DFT results

Formula  Space group  Functional  Result
CaGa2  P63/mmc  PBEsol  volume of the conventional unit cell (Z = 2) 122.5 Å³
vacancy-ordered double perovskite cesium hexabromoplatinate(IV)  Fm-3m  PBEsol  cell volume 1197 Å³; number of atoms in the cell 36; volume per atom 33.26 Å³